Simulation summary

SnHgPo (P4/nmm, tetragonal) by r2SCAN+rVV10 -> energy above the convex hull 40 meV/atom, cohesive energy (E_coh) 2.28 eV per atom, N(EF) 0.10 per eV per atom, Sommerfeld constant without mass enhancement 0.69 mJ/(mol K²), volumetric mass density 9.38 g/cm³, DFT+SOC formation energy 0.002 eV per atom
ZrSc5 (P-62m, hexagonal) by r2SCAN -> energy above the convex hull 20 meV/atom, cohesive energy (E_coh) 4.29 eV per atom, N(EF) 1.02 per eV per atom, Sommerfeld constant without mass enhancement 14.46 mJ/(mol K²), volumetric mass density 3.57 g/cm³
Hg2KCsSbAs (P3m1, trigonal) by r2SCAN+rVV10 -> energy above the convex hull 22 meV/atom, cohesive energy (E_coh) 1.95 eV per atom, N(EF) 0.07 per eV per atom, Sommerfeld constant without mass enhancement 1.02 mJ/(mol K²), volumetric mass density 6.27 g/cm³, DFT+SOC formation energy -0.467 eV per atom
Ga2IrSr8 (C2/m, monoclinic) by r2SCAN -> energy above the convex hull 99 meV/atom, cohesive energy (E_coh) 2.66 eV per atom, N(EF) 0.87 per eV per atom, Sommerfeld constant without mass enhancement 22.5 mJ/(mol K²), volumetric mass density 4.31 g/cm³, DFT+SOC formation energy -0.182 eV per atom
PdBaN (P4_2/mmc, tetragonal) by r2SCAN -> energy above the convex hull 125 meV/atom, cohesive energy (E_coh) 4.18 eV per atom, N(EF) 0.42 per eV per atom, Sommerfeld constant without mass enhancement 2.94 mJ/(mol K²), volumetric mass density 6.80 g/cm³
Cr3Cu2SbS8 (R-3m, rhombohedral) by r2SCAN -> energy above the convex hull 0.0 meV/atom, cohesive energy (E_coh) 3.94 eV per atom, N(EF) 0.03 per eV per atom, Sommerfeld constant without mass enhancement 0.8 mJ/(mol K²), volumetric mass density 4.36 g/cm³, DFT+SOC formation energy -0.765 eV per atom
AlCu2Sc (Fm-3m, cubic) by r2SCAN -> energy above the convex hull 0.0 meV/atom, cohesive energy (E_coh) 4.29 eV per atom, N(EF) 0.37 per eV per atom, Sommerfeld constant without mass enhancement 3.44 mJ/(mol K²), volumetric mass density 5.66 g/cm³
Rh5RuHf6 (Cmmm, orthorhombic) by r2SCAN -> energy above the convex hull 66 meV/atom, cohesive energy (E_coh) 6.84 eV per atom, N(EF) 0.83 per eV per atom, Sommerfeld constant without mass enhancement 23.4 mJ/(mol K²), volumetric mass density 13.61 g/cm³, DFT+SOC formation energy -0.873 eV per atom
SrMgPt (Pnma) by r2SCAN -> energy above the convex hull 0.0 meV/atom, cohesive energy (E_coh) 3.86 eV per atom, N(EF) 0.31 per eV per atom, Sommerfeld constant without mass enhancement 2.22 mJ/(mol K²), volumetric mass density 7.07 g/cm³, DFT+SOC formation energy -0.758 eV per atom
RhZrGe (P-62m, hexagonal) by r2SCAN -> energy above the convex hull 18 meV/atom, cohesive energy (E_coh) 5.99 eV per atom, N(EF) 0.67 per eV per atom, Sommerfeld constant without mass enhancement 4.74 mJ/(mol K²), volumetric mass density 8.88 g/cm³
Bi2Zr3HfSb2 (P3m1, trigonal) by r2SCAN+rVV10 -> energy above the convex hull 58 meV/atom, cohesive energy (E_coh) 4.99 eV per atom, N(EF) 0.36 per eV per atom, Sommerfeld constant without mass enhancement 6.80 mJ/(mol K²), volumetric mass density 9.13 g/cm³, DFT+SOC formation energy -0.569 eV per atom
Pt5SnSb (P4/mmm) by r2SCAN -> energy above the convex hull 29 meV/atom, cohesive energy (E_coh) 5.23 eV per atom, N(EF) 0.42 per eV per atom, Sommerfeld constant without mass enhancement 6.86 mJ/(mol K²), volumetric mass density 16.4 g/cm³, DFT+SOC formation energy -0.288 eV per atom
Ta2CrHg2S6 (C2/m, monoclinic) by r2SCAN+rVV10 -> energy above the convex hull 86 meV/atom, cohesive energy (E_coh) 4.53 eV per atom, N(EF) 0.22 per eV per atom, Sommerfeld constant without mass enhancement 5.6 mJ/(mol K²), volumetric mass density 6.65 g/cm³, DFT+SOC formation energy -0.843 eV per atom
Sr2Au4Ga3Sn (P-4m2) by r2SCAN -> energy above the convex hull 4 meV/atom, cohesive energy (E_coh) 3.53 eV per atom, N(EF) 0.39 per eV per atom, Sommerfeld constant without mass enhancement 9.1 mJ/(mol K²), volumetric mass density 9.62 g/cm³, DFT+SOC formation energy -0.639 eV per atom
FeHfGe2 (Pbam, orthorhombic) by r2SCAN -> energy above the convex hull 17 meV/atom, cohesive energy (E_coh) 5.10 eV per atom, N(EF) 0.42 per eV per atom, Sommerfeld constant without mass enhancement 4.00 mJ/(mol K²), volumetric mass density 10.15 g/cm³, DFT+SOC formation energy -0.400 eV per atom
ZnNi8Zr3 (R3m, rhombohedral) by r2SCAN -> energy above the convex hull 24 meV/atom, cohesive energy (E_coh) 5.06 eV per atom, N(EF) 0.63 per eV per atom, Sommerfeld constant without mass enhancement 17.8 mJ/(mol K²), volumetric mass density 8.47 g/cm³
Bi2InAu3 (Cmcm, orthorhombic) by r2SCAN+rVV10 -> energy above the convex hull 3 meV/atom, cohesive energy (E_coh) 3.29 eV per atom, N(EF) 0.33 per eV per atom, Sommerfeld constant without mass enhancement 4.68 mJ/(mol K²), volumetric mass density 12.85 g/cm³, DFT+SOC formation energy -0.072 eV per atom
PtRh8La3 (R-3m, rhombohedral) by r2SCAN -> energy above the convex hull 0.0 meV/atom, cohesive energy (E_coh) 5.71 eV per atom, N(EF) 0.85 per eV per atom, Sommerfeld constant without mass enhancement 24.1 mJ/(mol K²), volumetric mass density 10.91 g/cm³, DFT+SOC formation energy -0.626 eV per atom
GaCu2Se3 (Imm2, orthorhombic) by r2SCAN -> energy above the convex hull 0.0 meV/atom, cohesive energy (E_coh) 3.50 eV per atom, N(EF) 0.50 per eV per atom, Sommerfeld constant without mass enhancement 7.02 mJ/(mol K²), volumetric mass density 5.65 g/cm³
Al2CuNi (Fm-3m, cubic) by r2SCAN -> energy above the convex hull 24 meV/atom, cohesive energy (E_coh) 4.40 eV per atom, N(EF) 0.22 per eV per atom, Sommerfeld constant without mass enhancement 2.08 mJ/(mol K²), volumetric mass density 5.97 g/cm³
IrNb14Ta (Cmmm, orthorhombic) by r2SCAN -> energy above the convex hull 15 meV/atom, cohesive energy (E_coh) 6.68 eV per atom, N(EF) 1.13 per eV per atom, Sommerfeld constant without mass enhancement 42.7 mJ/(mol K²), volumetric mass density 9.83 g/cm³, DFT+SOC formation energy -0.116 eV per atom
Bi3S4 (C2/m, monoclinic) by r2SCAN+rVV10 -> energy above the convex hull 141 meV/atom, cohesive energy (E_coh) 3.14 eV per atom, N(EF) 0.29 per eV per atom, Sommerfeld constant without mass enhancement 4.83 mJ/(mol K²), volumetric mass density 6.47 g/cm³, DFT+SOC formation energy -0.203 eV per atom
CuBaSb2 (P4/nmm, tetragonal) by r2SCAN+rVV10 -> energy above the convex hull 54 meV/atom, cohesive energy (E_coh) 3.62 eV per atom, N(EF) 0.51 per eV per atom, Sommerfeld constant without mass enhancement 4.84 mJ/(mol K²), volumetric mass density 6.46 g/cm³, DFT+SOC formation energy -0.638 eV per atom
Ga3Rh4Hf (P4/mmm, tetragonal) by r2SCAN -> energy above the convex hull 2 meV/atom, cohesive energy (E_coh) 5.43 eV per atom, N(EF) 0.35 per eV per atom, Sommerfeld constant without mass enhancement 6.64 mJ/(mol K²), volumetric mass density 11.51 g/cm³, DFT+SOC formation energy -0.850 eV per atom
Bi3Zn3Zr10 (P-62m, hexagonal) by r2SCAN -> energy above the convex hull 67 meV/atom, cohesive energy (E_coh) 4.60 eV per atom, N(EF) 0.34 per eV per atom, Sommerfeld constant without mass enhancement 13.0 mJ/(mol K²), volumetric mass density 8.20 g/cm³, DFT+SOC formation energy -0.318 eV per atom
PtCo2Se4 (Fd-3m, cubic) by r2SCAN -> energy above the convex hull 61 meV/atom, cohesive energy (E_coh) 3.92 eV per atom, N(EF) 0.43 per eV per atom, Sommerfeld constant without mass enhancement 7.07 mJ/(mol K²), volumetric mass density 8.26 g/cm³, DFT+SOC formation energy -0.301 eV per atom
FeMn (C2/m, monoclinic) by r2SCAN -> energy above the convex hull 106 meV/atom, cohesive energy (E_coh) 3.84 eV per atom, N(EF) 0.65 per eV per atom, Sommerfeld constant without mass enhancement 3.06 mJ/(mol K²), volumetric mass density 7.08 g/cm³
Zr2TaC3 (Pnma) by r2SCAN -> energy above the convex hull 21 meV/atom, cohesive energy (E_coh) 7.95 eV per atom, N(EF) 0.23 per eV per atom, Sommerfeld constant without mass enhancement 3.24 mJ/(mol K²), volumetric mass density 8.97 g/cm³, DFT+SOC formation energy -0.916 eV per atom
La2AgN (Cmcm) by r2SCAN -> energy above the convex hull 21 meV/atom, cohesive energy (E_coh) 4.76 eV per atom, N(EF) 0.68 per eV per atom, Sommerfeld constant without mass enhancement 6.40 mJ/(mol K²), volumetric mass density 7.28 g/cm³
CaCoIrSi2 (I-4m2) by r2SCAN -> energy above the convex hull 0.0 meV/atom, cohesive energy (E_coh) 5.44 eV per atom, N(EF) 0.30 per eV per atom, Sommerfeld constant without mass enhancement 3.50 mJ/(mol K²), volumetric mass density 7.30 g/cm³, DFT+SOC formation energy -0.778 eV per atom
NiTi3N (Cmcm, orthorhombic) by r2SCAN -> energy above the convex hull 4 meV/atom, cohesive energy (E_coh) 5.76 eV per atom, N(EF) 0.57 per eV per atom, Sommerfeld constant without mass enhancement 6.65 mJ/(mol K²), volumetric mass density 5.67 g/cm³
Pd2AgTe4 (Fd-3m, cubic) by r2SCAN+rVV10 -> energy above the convex hull 72 meV/atom, cohesive energy (E_coh) 3.38 eV per atom, N(EF) 0.59 per eV per atom, Sommerfeld constant without mass enhancement 9.80 mJ/(mol K²), volumetric mass density 7.45 g/cm³, DFT+SOC formation energy -0.224 eV per atom